1. TiTaVNbO8 [Pmm2]: DFT (PBEsol) unit cell volume 214.0 Å³, number of atoms in the cell 12
2. Nb₂MoTaTi₂C₆ [C2]: r²SCAN+rVV10+SOC unit cell volume 255.4 Å³, number of atoms in the cell 24
3. thortveitite-type V₂Cd₂O₇: LDA+U unit cell volume 298.2 Å³, number of formula units Z 2
4. NeHg₂SbF₆ [P2/m]: r²SCAN+rVV10 unit cell volume (10 atoms) 183.9 Å³
5. InGa2Al3Sb4P2 [P1]: DFT (PBEsol) unit cell volume 317.5 Å³, number of atoms in the cell 12, volume per atom 26.46 Å³
6. Al₅N₂Sb₃ [Imm2]: hybrid DFT (HSE06) unit cell volume 390.0 Å³, number of formula units Z 2
7. MnMg₃Te₄ [P-4m2]: PET-OMat-S (machine-learned potential) unit cell volume (8 atoms) 271.0 Å³
8. MnCo₂Ti [Fm-3m]: MACE-MPA-0 (machine-learned potential) unit cell volume (16 atoms) 201.6 Å³, volume per atom 12.60 Å³
9. LaBN2 [Cmce]: DFT (PBE) unit cell volume 358.1 Å³, number of formula units Z 8, volume per atom 11.19 Å³
10. Cu₂AgCl₄ [I-4]: DFT (PBEsol) unit cell volume 317.2 Å³, number of formula units Z 2
11. KAgBr2 [P4/nmm]: PBEsol+D3(BJ) unit cell volume (Z = 2) 237.2 Å³, volume per atom 29.65 Å³
12. MnMgS₂ [Pnnm]: r²SCAN+rVV10 unit cell volume (Z = 2) 138.7 Å³, volume per atom 17.34 Å³
13. MnGd₆O₁₂ [R-3]: DFT (r2SCAN) unit cell volume (hexagonal axes) 775.2 Å³, number of atoms in the cell 57, volume per atom 13.60 Å³
14. Ga₂SrTe₄ [P4/nbm]: r²SCAN+rVV10 unit cell volume 456.1 Å³, number of formula units Z 2
15. RuZnY₂O₆ [P2₁]: DFT (r2SCAN) unit cell volume (20 atoms) 252.4 Å³
16. Sc₃Te₂Se [P-3m1]: optB88-vdW unit cell volume 144.5 Å³, number of formula units Z 1, volume per atom 24.08 Å³